crystal, space group, case, functional, remark, result
Pnnm OsAs2(010)/C2/m Ga4GeO8(20-1), -, -, r2SCAN+rVV10 with HSE06 band edges, -, VBM of OsAs2 relative to Ga4GeO8 3.55 eV; CBM of OsAs2 relative to Ga4GeO8 0.556 eV
phosphorus oxynitride, #9, -, r2SCAN, -, density of states effective mass for electrons 1.1 m0; effective DOS Nc (T = 300 K) 3e+19 cm^-3; energy separation between the two lowest conduction bands 0.34 eV; mh* 1.4 m0; effective hole mass for density of states calculations 1.9 m0; valence band effective density of states Nv at room temperature 6.6e+19 cm^-3
Sr3In9Ge2, #71, -, r2SCAN, -, EFG Vzz (Ge) 8.69 ×10²¹ V/m²; quadrupole asymmetry parameter for germanium 0.48; absolute value of the nuclear quadrupole coupling constant of germanium 41.2 MHz; highest NQR transition frequency for Ge 6.73 MHz
Ba2GdInSe5, #36, -, r2SCAN+rVV10, -, second-order elastic constant C44 19.9 GPa; second-order elastic constant C55 33.9 GPa; second-order elastic constant C66 25.3 GPa
lithium hexahydridoplatinate(IV), #225, -, r2SCAN, -, CBM effective mass 0.39 m0
Sr3Pd4Ge4, #71, -, r2SCAN, -, Drude plasma energy 3.9 eV; RMS Fermi speed 0.54 ×10⁶ m/s; logarithmic average phonon frequency ω_log 9.6 meV; coupling-weighted RMS phonon energy 13 meV; λ⟨(ħω)²⟩ 79 meV²; phonon energy at 50% of the integrated e-ph coupling strength λ 9.8 meV
SrLaAuSeS2, #63, -, HSE06, -, calculated energy gap 2.43 eV
TlNpSnSe3, #11, -, r2SCAN+rVV10, -, Np spin moment magnitude (with SOC) 3.56 Bohr magnetons; net spin magnetisation including spin-orbit coupling 3.87 μB per formula unit
ScMgGa2, P4/mmm, -, r2SCAN, -, reflectivity for light of wavelength 450 nm 65 %; reflectivity for light of wavelength 550 nm 65 %; reflectivity for light of wavelength 633 nm 62 %; reflectivity for light of wavelength 650 nm 61 %
Li3Nb7O19, P63/m, -, r2SCAN, -, CBM effective mass 0.85 m0
Ca2NpF8, I4/mmm, -, r2SCAN, -, E_form -4.11 eV atom⁻¹
P63/mmc Ru(0001) on R-3c RhF3(01-12), -, -, r2SCAN+rVV10, this method failed a lab check: work of separation, W_sep 1.92 J/m2
Pm-3n Cr3Si(100) on I-42m V3S(110), -, -, r2SCAN+rVV10, -, W_sep 4.20 J/m2; shortest interatomic distance across the interface 2.19 Å; contact potential difference Φ(Cr3Si) − Φ(V3S) 0.53 eV
AuCuZn, #156, -, r2SCAN, -, E_form -0.10 eV atom⁻¹
Rb5AgAs2, #194, -, r2SCAN+rVV10, -, number of 4p electrons per rubidium atom in filled states 6.0; band center ε_4p − E_VBM of occupied Rb states -12.38 eV; number of 4d electrons per silver atom in filled states 9.8; band center ε_4d − E_VBM of occupied Ag states -4.19 eV; number of 4s electrons per arsenic atom in filled states 1.8; band center ε_4s − E_VBM of occupied As states -9.17 eV
V2P4S13, #2, -, r2SCAN+rVV10, -, second-order elastic constant C11 32.8 GPa; second-order elastic constant C12 9.2 GPa; second-order elastic constant C13 14.8 GPa; second-order elastic constant C22 58.8 GPa; second-order elastic constant C23 9.9 GPa; second-order elastic constant C33 26.2 GPa
CaGe2S4, #62, -, r2SCAN shifted to the HSE06 gap, -, refractive index na at 589 nm 2.66; real part of the refractive index for E ∥ b at 589 nm 2.71; nc(589 nm) 2.81
Pr5NiPb3, #193, -, r2SCAN, -, density of electronic states at εF 0.78 per eV per atom
Y2CoPt3Ge4, #115, -, r2SCAN, -, mean atomic volume 17.9 Å^3/atom
gallium fluoride, #62, -, r2SCAN, -, density of states effective mass for electrons 0.51 m0; effective DOS Nc (T = 300 K) 9.1e+18 cm^-3; energy separation between the two lowest conduction bands 2.55 eV; mh* 10 m0; effective hole mass for density of states calculations 17 m0; valence band effective density of states Nv at room temperature 1.7e+21 cm^-3
platinum disulfide, #186, 600 K, r2SCAN+rVV10, -, κL 42 W/(m K); isotope-pure lattice thermal conductivity (LTC) 43 W/(m K); κL at 100 nm grain size 20 W/(m K); lattice thermal diffusivity (D_lat) 20 mm²/s; ρc_v 2.07 MJ/(m³ K); heat-capacity-weighted mean anharmonic linewidth relative to frequency (%) 0.63
La2Pd4Zn5, #69, -, r2SCAN, -, Pd–Zn nearest-neighbor distance 2.57 Å; La–Pd nearest-neighbor distance 3.07 Å
BeHg2Cd2S5, #44, -, PBEsol, -, lowest optical-branch frequency at the BZ center (negative for an imaginary mode) 17.54 cm-1
OsPt8Ga7Sn8, #216, -, r2SCAN, -, calculated energy gap 0.00 eV